First-principles data

## Sc6PdSn2 (space group P-62m)
r²SCAN results
d(log moment)/d(log volume): 0.18
bulk modulus −V(∂P/∂V): 75.4 GPa

## high carnegieite (NaAlSiO4)
r²SCAN results
remark: has imaginary modes
highest polar longitudinal optical phonon frequency: 1163 cm^-1

## ZnO(11-20) (P63mc) deposited on ScAl3N4(010) (Cm) [wurtzite (11-20)]
r²SCAN+rVV10 results
ideal work of separation: 3.83 J/m2
shortest interatomic distance across the interface: 1.84 Å
interface dipole: 0.804 eV

## Li4RhGeO6 (space group C2)
HSE06 results
calculated Eg^dir: 1.72 eV